DFT results

Crystal  Symmetry  Theory  Result
MoFe₂Pt₉  No. 123  r2SCAN  site-projected magnetic moment of Mo 0.63 Bohr magnetons
Mn₄Co₈Ga₃Si  No. 166  r2SCAN  site-projected magnetic moment of Si -0.07 Bohr magnetons
MnNiRhAl  F-43m  r2SCAN  site-projected magnetic moment of Mn 3.74 Bohr magnetons; site-projected magnetic moment of Ni 0.78 Bohr magnetons; site-projected magnetic moment of Rh 0.52 Bohr magnetons; site-projected magnetic moment of Al -0.04 Bohr magnetons
Fe₂IrPd₂Pt₂  No. 12  r2SCAN  site-projected magnetic moment of Fe 3.43 Bohr magnetons; site-projected magnetic moment of Ir 0.72 Bohr magnetons; site-projected magnetic moment of Pd 0.30 Bohr magnetons; site-projected magnetic moment of Pt 0.36 Bohr magnetons
PuI₂Br₆  No. 15  r2SCAN+rVV10  site-projected magnetic moment of Pu 4.05 Bohr magnetons
BiNi₂O₄  No. 227  r2SCAN  site-projected magnetic moment of Bi -0.03 Bohr magnetons; site-projected magnetic moment of Ni 1.50 Bohr magnetons
Li₄PbRhO₆  No. 5  r2SCAN  site-projected magnetic moment of Rh 0.54 Bohr magnetons
HfFeRh₄Zn₂  No. 123  r2SCAN  site-projected magnetic moment of Hf -0.09 Bohr magnetons; site-projected magnetic moment of Fe 3.43 Bohr magnetons; site-projected magnetic moment of Rh 0.34 Bohr magnetons
Fe₃Ni₄Al  No. 139  r2SCAN  site-projected magnetic moment of Ni 0.68 Bohr magnetons; site-projected magnetic moment of Al -0.07 Bohr magnetons
Ti₆Fe₅Co  No. 65  r2SCAN  site-projected magnetic moment of Co 1.22 Bohr magnetons
Ti3CrB4  Pmmm  r2SCAN  site-projected magnetic moment of Cr 1.69 Bohr magnetons
VFe₆Al  No. 123  r2SCAN  site-projected magnetic moment of V -1.65 Bohr magnetons; site-projected magnetic moment of Al -0.12 Bohr magnetons